First-principles data

BaSr2Mg2As4 in C2/m | PET-OMat-S (machine-learned potential) | volume of the unit cell: 508.6 Å³ | number of atoms in the cell: 18
Sr₃Tc₂O₈ in R3̄m | PET-OMat-S (machine-learned potential) | volume of the unit cell (hexagonal axes, Z = 3): 607.5 Å³
SrCaSi₄ in I4̄m2 | SOGGA | volume of the unit cell (12 atoms): 248.9 Å³ | volume per atom: 20.74 Å³
beta-cristobalite-type germanium oxide in I4̄2d | DFT (r2SCAN) | volume of the unit cell: 192.1 Å³ | number of formula units Z: 4
In₃Al₂N₄Sb in R3m | PET-MAD-S 1.6 (machine-learned potential) | volume of the unit cell (hexagonal axes, Z = 3): 491.8 Å³ | volume per atom: 16.39 Å³
niobium tetratelluride in P4/mcc | DFT (r2SCAN) | volume of the unit cell: 302.2 Å³ | number of formula units Z: 2
Ga₃AlAs₂P₂ in Cm | DFT (r2SCAN) | volume of the unit cell: 344.4 Å³ | number of atoms in the cell: 16 | volume per atom: 21.52 Å³
LaBi₂ in Pnnm | r2SCAN+rVV10 | volume of the unit cell (Z = 4): 384.0 Å³
diniobium nitride in Pbcn | DFT (r2SCAN) | volume of the unit cell (Z = 4): 161.6 Å³
AgBiOI₂ in P2₁/m | r2SCAN+rVV10 | volume of the unit cell: 554.4 Å³ | number of atoms in the cell: 20
BaMgSbBr in P4/nmm | DFT (r2SCAN) | volume of the unit cell: 260.3 Å³ | number of atoms in the cell: 8
MgScTi₃V₃N₈ in Cm | DFT (r2SCAN) | volume of the unit cell (Z = 2): 305.3 Å³ | volume per atom: 9.540 Å³
BaZnSiGe₂ in I4mm | DFT (PBEsol) | volume of the unit cell: 210.8 Å³ | number of formula units Z: 2
LiTeO₃F in C2/m | SevenNet-l3i5+D3(BJ) (machine-learned potential) (remark: doubtful: it relaxed to a cell whose proportions differ from the given one's by over 8%) | volume of the unit cell: 341.6 Å³ | number of formula units Z: 4
Pa₂ZrN₃ in Immm | DFT (r2SCAN) | volume of the unit cell: 179.0 Å³ | number of atoms in the cell: 12
TaCuGe2 in P4/mmm | DFT (r2SCAN) | volume of the unit cell (4 atoms): 60.96 Å³ | volume per atom: 15.24 Å³
AgBa₂O₂I in R3̄m | r2SCAN+rVV10 | volume of the unit cell (hexagonal axes, 18 atoms): 508.9 Å³
WTl2OF5 in I4mm | PET-OMat-S (machine-learned potential) | volume of the unit cell (Z = 2): 372.5 Å³
BaPdTeO5 in Imma | r2SCAN+rVV10 | volume of the unit cell: 456.6 Å³ | number of atoms in the cell: 32
Mg2AsP7 in P1 | PBEsol0+SOC | volume of the unit cell: 196.2 Å³ | number of atoms in the cell: 10
Sr₂Mg₂Pt₂Si₃Ge in C2 | DFT (r2SCAN) | volume of the unit cell (20 atoms): 393.5 Å³
La₄Ag₂O in I4/mmm | optB86b-vdW+U | volume of the unit cell (14 atoms): 377.3 Å³
Sr₂AlGe₃ in Pnma | DFT (r2SCAN) | volume of the unit cell: 615.8 Å³ | number of formula units Z: 4
SrCu₂GeSe₄ in Ama2 | DFT (r2SCAN) | volume of the unit cell: 833.0 Å³ | number of atoms in the cell: 32 | volume per atom: 26.03 Å³